S in place of Si at the interface of NiSi(100) on Si(111) (0.65×10¹⁴ per cm²) was studied in r²SCAN (remark: the contact is strongly strained; the reference site may not be converged; an idealized interface; this method failed its lab check), where its segregation energy relative to bulk silicon equals -1.56 eV and its impurity segregation energy (interface minus bulk NiSi) equals -0.95 eV.

Within r²SCAN, Ag1 Cd1 Cu1 Si1 Te4 [I-4] ((001) plane strained biaxially by -0.8%) is found to have a cell volume per atom of 29.5 Å³/atom.

The inner-shell 4f electrons of Pb atoms in rock-salt PbTe [Fm-3m] (reference: lead, in space group 225) was studied in r²SCAN, where its VBM-referenced binding energy (BE) equals 137.07 eV, its BE shift equals 0.17 eV, its initial-state component of the XPS chemical shift equals -0.35 eV and its final-state contribution to the core-level shift equals 0.52 eV.

Co4 Mo1 Nb5 Ni2 [Imm2] was studied in TM, where its magnetic moment per atom equals 0.26 Bohr magnetons per atom.

Al2 Co4 Cr1 Mn1 [R-3m] was studied in PET-OMat-S (machine-learned potential), where its formation energy per atom equals -0.32 eV per atom.

Within r2SCAN + spin-orbit coupling, O7 P2 Si1 [P21/c] is found to have a SOC-induced valence-band spin splitting of 0.00 meV, a k-linear spin-splitting coefficient of the valence band of 0.00 eV Å, a conduction band spin-splitting energy of 0.00 meV and a k-linear conduction-band spin-splitting coefficient of 0.00 eV Å.

Within HSE, Se1 Te1 Zn2 [I-42d] is found to have an ε∞ of 6.75, a refractive index of 2.60, an optical anisotropy Δn of 0.008, a below-bandgap Fresnel reflectance of 0.197 and a clamped-ion polarisability of 15.8 Å³ per formula unit.

Within r2SCAN+rVV10, Ni3Se4 [R-3m] is found to have an ε″ (interband, 0.5 eV) of 44, an ε″ (interband, 0.75 eV) of 61, an ε″ (interband, 1 eV) of 46, an ε″ (interband, 1.25 eV) of 44, an ε″ (interband, 1.5 eV) of 31 and an ε″ (interband, 2 eV) of 16.

Al2 As1 Ni8 [Immm] was studied in r²SCAN, where its ρλ product along the least favorable axis equals 20.7 ×10⁻¹⁶ Ω m².

Within HSE, Y4N3S [P63/mmc] is found to have a theoretical E_gap of 0.00 eV.

BaSrPdGa [R3m] (at 2 GPa) was studied in GGA-PBEsol (remark: without LO-TO splitting), where its highest-frequency Γ mode without LO–TO splitting equals 197 cm⁻¹.

TaRhCoZn [F-43m] (+1.2% biaxial strain in the (110) plane) was studied in GGA-PBEsol, where its magnetic moment per atom equals 0.15 Bohr magnetons per atom.